First-principles data

| crystal | symmetry | system | method | remark | result |
|---|---|---|---|---|---|
| WN(10-12) (P-6m2)/Gd₃GaO₆(110) (Cmc2₁) interface | - | - | r2SCAN+rVV10 | - | shortest distance across 1.86 Å; interface dipole 1.60 eV |
| orthorhombic ErPtZn | Pnma | - | r2SCAN | - | states at the Fermi level 0.43 per eV per atom |
| cubic Sc₄PdGa₁₂ | Im-3m | - | r2SCAN | metallic, and in good metals electrons carry most of the heat | bulk over shear modulus 1.76; longitudinal sound speed 5.06 km/s; transverse sound speed 2.88 km/s; mean sound speed 3.20 km/s; Debye temperature 370 K; minimum lattice thermal conductivity 0.91 W/(m K) |
| cubic Ra₂TaMoO₆ | Fm-3m | - | r2SCAN+U | - | field gradient Vzz (Mo) -0.103 ×10²¹ V/m²; field gradient's asymmetry (Mo) 0.00; quadrupole coupling size (Mo) 0.055 MHz; highest NQR line (Mo) 0.017 MHz; field gradient Vzz (O) 4.13 ×10²¹ V/m²; field gradient's asymmetry (O) 0.04 |
| CdS(10-10) covered by WSi₂ | - | - | r2SCAN with HSE06 band edges | this method failed a lab check: a barrier's change between two contacts on one III–V crystal; this method failed a lab check: a barrier's change between two nitrides or other such compounds on Si or Ge | electron barrier 0.203 eV; hole barrier 1.96 eV |
| trigonal Pr₂O₂Se | P-3m1 | absolute temperature 300 K | r2SCAN | - | lattice thermal conductivity within one 100 nm grain (a) 9.2 W/(m K); lattice thermal conductivity within one 100 nm grain (b) 9.2 W/(m K); lattice thermal conductivity within one 100 nm grain (c) 5.9 W/(m K) |
| a-O₀.₅₅₅₆Na₀.₂₂₂₂Si₀.₂₂₂₂ | - | Cr substitutional on Si | HSE06 | this method missed its lab check; a learned potential made the glass; HSE06 spreads holes too much in silica; only 3 of 6 sites gave a value; often inside a band | standard deviation over sites of the vertical level above valence band (charge -1 to -2) 0.20 eV |
| tetragonal TaAgGa₂ | P4/mmm | - | r2SCAN | - | density 11.05 g/cm³; mean distance to the nearest neighbour 2.798 Å; lattice constant a 4.127 Å; lattice constant c 3.778 Å; mean distance from the Ag site to its 12 nearest neighbours 2.838 Å |